{"formula": "BaP₂Re₂", "sg": "I4/mmm, no. 139", "xc": "PBEsol, harmonic", "upper bound over lower bound of the lowest phononic bandgap from DFT-PBEsol (taken as 1 without a gap)": 1.86, "PBEsol zero-point energy [meV per atom]": 36.6, "vibrational contribution to the entropy at T = 298 K from DFT-PBEsol [J/(mol K)]": 167.0}
{"formula": "kesterite Cu₂GeS₄Zn", "sg": "I4̄, no. 82", "xc": "PBEsol, harmonic", "upper bound over lower bound of the lowest phononic bandgap from DFT-PBEsol (taken as 1 without a gap)": 1.38, "PBEsol zero-point energy [meV per atom]": 39.9, "vibrational contribution to the entropy at T = 298 K from DFT-PBEsol [J/(mol K)]": 236.8}
{"formula": "YThS2", "sg": "R-3m", "xc": "PBEsol, harmonic", "upper bound over lower bound of the lowest phononic bandgap from DFT-PBEsol (taken as 1 without a gap)": 2.02, "PBEsol zero-point energy [meV per atom]": 36.7, "vibrational contribution to the entropy at T = 298 K from DFT-PBEsol [J/(mol K)]": 124.8, "PBEsol harmonic phonon heat capacity CV at 298 K [J/(mol K)]": 91.2}
{"formula": "BaPPt", "sg": "P6̄m2, no. 187", "xc": "PBEsol, harmonic", "upper bound over lower bound of the lowest phononic bandgap from DFT-PBEsol (taken as 1 without a gap)": 1.83, "PBEsol zero-point energy [meV per atom]": 25.0, "vibrational contribution to the entropy at T = 298 K from DFT-PBEsol [J/(mol K)]": 124.5}
{"formula": "Au₂CsI₆Rb", "sg": "I4̄m2, no. 119", "case": "element: Rb", "xc": "PBEsol, harmonic", "upper bound over lower bound of the lowest phononic bandgap from DFT-PBEsol (taken as 1 without a gap)": 1.09, "PBEsol zero-point energy [meV per atom]": 11.6, "vibrational contribution to the entropy at T = 298 K from DFT-PBEsol [J/(mol K)]": 618, "PBEsol rubidium phonon band center [cm⁻¹]": 25, "PBEsol average force constant of rubidium [N/m]": 3, "one-dimensional root mean square displacement of rubidium atoms at 0 K (PBEsol) [Å]": 0.0908}
{"formula": "La3Ru", "sg": "Pnma", "xc": "PBEsol, harmonic", "upper bound over lower bound of the lowest phononic bandgap from DFT-PBEsol (taken as 1 without a gap)": 1, "PBEsol zero-point energy [meV per atom]": 13.5, "vibrational contribution to the entropy at T = 298 K from DFT-PBEsol [J/(mol K)]": 212.4}
{"formula": "BePd₂", "sg": "I4/mmm, no. 139", "case": "element: Be", "xc": "PBEsol, harmonic", "upper bound over lower bound of the lowest phononic bandgap from DFT-PBEsol (taken as 1 without a gap)": 1.75, "PBEsol zero-point energy [meV per atom]": 43.4, "vibrational contribution to the entropy at T = 298 K from DFT-PBEsol [J/(mol K)]": 82.2, "PBEsol harmonic phonon heat capacity CV at 298 K [J/(mol K)]": 66.0, "PBEsol beryllium phonon band center [cm⁻¹]": 396, "one-dimensional root mean square displacement of beryllium atoms at 298 K (PBEsol) [Å]": 0.091}
{"formula": "AcBi₂ClO₄", "sg": "P4/mmm, no. 123", "xc": "PBEsol, harmonic", "upper bound over lower bound of the lowest phononic bandgap from DFT-PBEsol (taken as 1 without a gap)": 1.09, "PBEsol zero-point energy [meV per atom]": 42.5, "vibrational contribution to the entropy at T = 298 K from DFT-PBEsol [J/(mol K)]": 244.0, "PBEsol harmonic phonon heat capacity CV at 298 K [J/(mol K)]": 175.2}
{"formula": "HHgSbSr", "sg": "P3̄m1, no. 164", "case": "element: Sr", "xc": "PBEsol, harmonic", "upper bound over lower bound of the lowest phononic bandgap from DFT-PBEsol (taken as 1 without a gap)": 1.15, "PBEsol zero-point energy [meV per atom]": 49.6, "vibrational contribution to the entropy at T = 298 K from DFT-PBEsol [J/(mol K)]": 153.2, "PBEsol strontium phonon band center [cm⁻¹]": 90, "PBEsol average force constant of strontium [N/m]": 46, "one-dimensional root mean square displacement of strontium atoms at 0 K (PBEsol) [Å]": 0.0504}
{"formula": "ThNCl", "sg": "P4/nmm", "case": "element: Th", "xc": "PBEsol, harmonic", "upper bound over lower bound of the lowest phononic bandgap from DFT-PBEsol (taken as 1 without a gap)": 1.58, "PBEsol zero-point energy [meV per atom]": 47.3, "vibrational contribution to the entropy at T = 298 K from DFT-PBEsol [J/(mol K)]": 84.6, "PBEsol harmonic phonon heat capacity CV at 298 K [J/(mol K)]": 63.9, "PBEsol thorium phonon band center [cm⁻¹]": 125, "one-dimensional root mean square displacement of thorium atoms at 298 K (PBEsol) [Å]": 0.065}
{"formula": "As₂Pa", "sg": "P4/nmm, no. 129", "xc": "PBEsol, harmonic", "upper bound over lower bound of the lowest phononic bandgap from DFT-PBEsol (taken as 1 without a gap)": 1, "PBEsol zero-point energy [meV per atom]": 26.1, "vibrational contribution to the entropy at T = 298 K from DFT-PBEsol [J/(mol K)]": 110.4, "PBEsol harmonic phonon heat capacity CV at 298 K [J/(mol K)]": 71.7}
{"formula": "W5SiB2", "sg": "I4/mcm", "xc": "PBEsol, harmonic", "upper bound over lower bound of the lowest phononic bandgap from DFT-PBEsol (taken as 1 without a gap)": 1.81, "PBEsol zero-point energy [meV per atom]": 50.6, "vibrational contribution to the entropy at T = 298 K from DFT-PBEsol [J/(mol K)]": 208.8}
{"formula": "KTi4C2O3", "sg": "P63/mmc", "case": "element: K", "xc": "PBEsol, harmonic", "upper bound over lower bound of the lowest phononic bandgap from DFT-PBEsol (taken as 1 without a gap)": 1.04, "PBEsol zero-point energy [meV per atom]": 69.7, "vibrational contribution to the entropy at T = 298 K from DFT-PBEsol [J/(mol K)]": 164, "PBEsol harmonic phonon heat capacity CV at 298 K [J/(mol K)]": 188, "PBEsol potassium phonon band center [cm⁻¹]": 180, "one-dimensional root mean square displacement of potassium atoms at 298 K (PBEsol) [Å]": 0.085}
{"formula": "K2BaSiO4", "sg": "I4/mcm", "case": "element: Si", "xc": "PBEsol, harmonic", "upper bound over lower bound of the lowest phononic bandgap from DFT-PBEsol (taken as 1 without a gap)": 1.03, "PBEsol zero-point energy [meV per atom]": 59.4, "vibrational contribution to the entropy at T = 298 K from DFT-PBEsol [J/(mol K)]": 199.2, "PBEsol silicon phonon band center [cm⁻¹]": 551, "PBEsol average force constant of silicon [N/m]": 645, "one-dimensional root mean square displacement of silicon atoms at 0 K (PBEsol) [Å]": 0.0437}
{"formula": "KNa₃O₂", "sg": "Pn3̄m, no. 224", "xc": "PBEsol, harmonic", "upper bound over lower bound of the lowest phononic bandgap from DFT-PBEsol (taken as 1 without a gap)": 1.18, "PBEsol zero-point energy [meV per atom]": 36.5, "vibrational contribution to the entropy at T = 298 K from DFT-PBEsol [J/(mol K)]": 182.4, "PBEsol harmonic phonon heat capacity CV at 298 K [J/(mol K)]": 137.4}
{"formula": "NaNb₃O₈", "sg": "Ibam, no. 72", "xc": "PBEsol, harmonic", "upper bound over lower bound of the lowest phononic bandgap from DFT-PBEsol (taken as 1 without a gap)": 1, "PBEsol zero-point energy [meV per atom]": 68.2, "vibrational contribution to the entropy at T = 298 K from DFT-PBEsol [J/(mol K)]": 230, "PBEsol harmonic phonon heat capacity CV at 298 K [J/(mol K)]": 227}
{"formula": "Cl₄KRb₂Tl", "sg": "R3m, no. 160", "xc": "PBEsol, harmonic", "upper bound over lower bound of the lowest phononic bandgap from DFT-PBEsol (taken as 1 without a gap)": 1, "PBEsol zero-point energy [meV per atom]": 16.7, "vibrational contribution to the entropy at T = 298 K from DFT-PBEsol [J/(mol K)]": 390.4, "PBEsol harmonic phonon heat capacity CV at 298 K [J/(mol K)]": 196.0}
{"formula": "Ba₂InSe₅Y", "sg": "Cmc2₁, no. 36", "xc": "PBEsol, harmonic", "upper bound over lower bound of the lowest phononic bandgap from DFT-PBEsol (taken as 1 without a gap)": 1.06, "PBEsol zero-point energy [meV per atom]": 21.8, "vibrational contribution to the entropy at T = 298 K from DFT-PBEsol [J/(mol K)]": 380.7}
{"formula": "Ba2PdZrO6", "sg": "Fm-3m", "xc": "PBEsol, harmonic", "upper bound over lower bound of the lowest phononic bandgap from DFT-PBEsol (taken as 1 without a gap)": 1.36, "PBEsol zero-point energy [meV per atom]": 56.9, "vibrational contribution to the entropy at T = 298 K from DFT-PBEsol [J/(mol K)]": 229}
{"formula": "Te₂TiZr", "sg": "P6̄m2, no. 187", "case": "element: Te", "xc": "PBEsol, harmonic", "upper bound over lower bound of the lowest phononic bandgap from DFT-PBEsol (taken as 1 without a gap)": 1.09, "PBEsol zero-point energy [meV per atom]": 31.5, "vibrational contribution to the entropy at T = 298 K from DFT-PBEsol [J/(mol K)]": 130.4, "PBEsol tellurium phonon band center [cm⁻¹]": 140, "PBEsol average force constant of tellurium [N/m]": 166, "one-dimensional root mean square displacement of tellurium atoms at 0 K (PBEsol) [Å]": 0.0329}
{"formula": "orthorhombic perovskite CoLuO₃", "xc": "PBEsol, harmonic", "upper bound over lower bound of the lowest phononic bandgap from DFT-PBEsol (taken as 1 without a gap)": 1.08, "PBEsol zero-point energy [meV per atom]": 67.2, "vibrational contribution to the entropy at T = 298 K from DFT-PBEsol [J/(mol K)]": 92.5}
{"formula": "Lu₂O₅RbSc", "sg": "P6̄m2, no. 187", "xc": "PBEsol, harmonic", "upper bound over lower bound of the lowest phononic bandgap from DFT-PBEsol (taken as 1 without a gap)": 1.03, "PBEsol zero-point energy [meV per atom]": 54.2, "vibrational contribution to the entropy at T = 298 K from DFT-PBEsol [J/(mol K)]": 218.7}
{"formula": "B1 CNb", "xc": "PBEsol, harmonic", "upper bound over lower bound of the lowest phononic bandgap from DFT-PBEsol (taken as 1 without a gap)": 2.23, "PBEsol zero-point energy [meV per atom]": 72.1, "vibrational contribution to the entropy at T = 298 K from DFT-PBEsol [J/(mol K)]": 34.8, "PBEsol harmonic phonon heat capacity CV at 298 K [J/(mol K)]": 36.6, "observed": "standard entropy 8.38 cal/(mol K) (NaCl type, 298 K), heat capacity 36.23 J/(mol K) (single crystal, 298 K)"}
{"formula": "Sc2TcIn", "sg": "P4/mmm", "xc": "PBEsol, harmonic", "upper bound over lower bound of the lowest phononic bandgap from DFT-PBEsol (taken as 1 without a gap)": 1, "PBEsol zero-point energy [meV per atom]": 30.0, "vibrational contribution to the entropy at T = 298 K from DFT-PBEsol [J/(mol K)]": 137.6, "PBEsol harmonic phonon heat capacity CV at 298 K [J/(mol K)]": 94.0}